## cubic titanium nickel platinum germanide (Ti₄NiPt₃Ge₄) (No. 215)
PBEsol results
unit-cell volume (Z = 1): 199.5 Å³
volume per atom: 16.62 Å³

## hexagonal IrCu intermetallic (No. 187)
SCAN results
unit-cell volume: 25.40 Å³
number of atoms in the cell: 2

## trigonal C1 Ge1 Si1 Sn1 (No. 156)
MACE-MPA-0 (machine-learned potential) results
unit-cell volume: 74.78 Å³
number of atoms in the cell: 4

## Ba2CuZn (R3m)
vdW-DF results
unit-cell volume (hexagonal axes): 454.1 Å³
number of atoms in the cell: 12
volume per atom: 37.84 Å³

## TlPr2MnTe5 (Pmmn)
r²SCAN results
unit-cell volume: 596.3 Å³
number of atoms in the cell: 18
volume per atom: 33.13 Å³

## orthorhombic Au2 Ge1 Te3 (No. 44)
r²SCAN results
unit-cell volume: 365.3 Å³
number of atoms in the cell: 12

## rhombohedral As1 Cu1 Sn1 Te1 (No. 160)
HSE06 results
unit-cell volume (hexagonal axes, Z = 3): 327.0 Å³

## orthorhombic VCr₃Al₅ intermetallic (No. 44)
r²SCAN results
remark: doubtful
unit-cell volume (18 atoms): 266.0 Å³
volume per atom: 14.78 Å³

## rhombohedral ordered BiAs₀.₅P₀.₅ (No. 160)
r2SCAN+rVV10 results
unit-cell volume (hexagonal axes, 12 atoms): 339.5 Å³
volume per atom: 28.29 Å³

## cubic RhCu intermetallic (No. 221)
optB88-vdW results
unit-cell volume: 26.49 Å³
number of atoms in the cell: 2

## orthorhombic Lu₂Ni₂Al intermetallic (No. 71)
r²SCAN results
unit-cell volume (Z = 2): 174.9 Å³

## strontianite (SrCO₃)
optB88-vdW results
unit-cell volume: 258.8 Å³
number of atoms in the cell: 20